Simulation summary

- NaCdSbS$_3$ [C2/c, #15]: r²SCAN shifted to the HSE06 gap refractive index for 589 nm light polarised parallel to the b-axis 2.75, index of refraction at 589 nm for light polarized 3° from the c-axis 2.76, 589 nm index of refraction with vibration direction approximately normal to (100) 2.89
- NdGdZn$_2$As$_2$O$_2$ [P4mm, #99]: r²SCAN shifted to the HSE06 gap ordinary refractive index at 589 nm 3.40, refractive index n$_c$ at 589 nm 3.11
- KI2 [I4/mmm]: r²SCAN+rVV10 shifted to the HSE06 gap ordinary refractive index at 589 nm 1.84, refractive index n$_c$ at 589 nm 7.73
- Cs2Ag2PaTe4 [C2/m]: r²SCAN+rVV10 shifted to the HSE06 gap refractive index n for 589 nm light polarised normal to (001) 2.70, refractive index for 589 nm light polarised at an angle of 3° to the b-axis 2.98, n (λ = 589 nm, E at 3° to a) 3.12
- USn$_2$F$_8$ [C2/m, #12]: r²SCAN+rVV10 shifted to the HSE06 gap index of refraction at 589 nm for light polarized 4° from the c-axis 1.75, refractive index for 589 nm light polarised parallel to the b-axis 1.77, 589 nm index of refraction with vibration direction approximately normal to (100) 1.78
- GaTaO$_4$ [Pna2$_1$, #33]: r²SCAN shifted to the HSE06 gap refractive index along the a axis at 589 nm 2.11, refractive index for 589 nm light polarised parallel to the b-axis 2.17, refractive index n$_c$ at 589 nm 2.17
- C$_{12}$H$_{10}$Cl$_2$N$_4$Zn [C2/c, #15]: r²SCAN+rVV10 shifted to the HSE06 gap n (λ = 589 nm, E at 18° to a) 1.72, refractive index for 589 nm light polarised parallel to the b-axis 1.85, index of refraction at 589 nm for light polarized 20° from the c-axis 1.90
- BaCuSF [P4/nmm, #129]: r²SCAN shifted to the HSE06 gap ordinary refractive index at 589 nm 2.39, refractive index n$_c$ at 589 nm 2.21
- Cu2CdGeSe4 [Pc]: r²SCAN shifted to the HSE06 gap refractive index n for 589 nm light polarised almost normal to the a–b plane 3.02, refractive index for 589 nm light polarised parallel to the b-axis 3.24, n (λ = 589 nm, E at 7° to a) 3.33
- SrAg$_2$CoF$_8$ [P1, #1]: r²SCAN+U shifted to the HSE06 gap refractive index for 589 nm light polarised at an angle of 29° to the b-axis 1.89, n (λ = 589 nm, E at 31° to a) 2.04, index of refraction at 589 nm for light polarized 20° from the c-axis 2.46
- LiPb$_2$GaBr$_6$ [R3, #146]: r²SCAN+rVV10 shifted to the HSE06 gap ordinary refractive index at 589 nm 2.30, refractive index n$_c$ at 589 nm 2.28
- Rb$_4$MgCdPb$_2$ [C2/m, #12]: r²SCAN shifted to the HSE06 gap + SOC 589 nm index of refraction with vibration direction approximately normal to (100) 2.96, index of refraction at 589 nm for light polarized 8° from the c-axis 3.15, refractive index for 589 nm light polarised parallel to the b-axis 1.96